We ran r²SCAN on NdCrAsO in No. 129 and found that its free-carrier plasma frequency is 2.49 eV, its root-mean-square Fermi velocity is 3.02 ×10⁵ m/s, its ρ0 × λ is 25.6 ×10⁻¹⁶ Ω m², its lowest plasma frequency ωp is 0.54 eV, its ħω_p (max) is 3.03 eV and its resistivity × MFP along the best axis is 17.4 ×10⁻¹⁶ Ω m².
We ran r²SCAN on YBi2O4Te in No. 123 and found that its free-carrier plasma frequency is 3.17 eV, its root-mean-square Fermi velocity is 7.62 ×10⁵ m/s, its ρ0 × λ is 37.8 ×10⁻¹⁶ Ω m², its lowest plasma frequency ωp is 0.31 eV, its ħω_p (max) is 3.88 eV and its resistivity × MFP along the best axis is 25.3 ×10⁻¹⁶ Ω m².
We ran r2SCAN + SOC on p-type conduction in HgAl2Se4 in No. 227 (remark: The undoped crystal's own electrons and holes change the coefficient by 10 μV/K or more up to 10¹⁸ per cm³ at 900 K, and the second set's often at heavier doping and lower temperature too. Those values hang on the gap, and on giving electrons and holes the same relaxation time. r2SCAN usually makes a gap too narrow. HSE06 gives these bands a gap of 1.27 eV) and found that its (PF/τ)_max (300 K) is 23 ×10¹⁰ W/(m K² s), its (PF/τ)_max (600 K) is 47 ×10¹⁰ W/(m K² s) and its (PF/τ)_max (900 K) is 61 ×10¹⁰ W/(m K² s).
We ran r²SCAN on TiIrP in No. 62 and found that its mean imaginary part of the interband dielectric function from 800 to 2500 nm is 30.